{"compound": "Sr dissolved in Cu at 600 K", "method": "r2SCAN", "free energy of segregation to grain boundaries [eV]": -1.96, "segregation energy at the deepest site [eV]": -2.33, "volume added per dissolved atom [Å³]": 20.6}